formula & symmetry & theory & λ_dip (reflectance) [nm] & reflectivity at the dip [%] \\
\hline
Sr2CaRh4Sb3 & P-4m2 & r²SCAN & 740 & 47 \\
Sc3Ni4Sn2 & P-3m1 & r²SCAN & 540 & 42 \\